Compound	Symmetry	Method	Maximum atomic-sphere spin moment excluding 4f moments [Bohr magnetons]
ErMn2Ge2	I4/mmm	DFT (r2SCAN)	3.48